According to DFT (r2SCAN), a (0001) slab of Y6TeO12 (R-3) has an adsorption energy of H on an anion of -0.16 eV.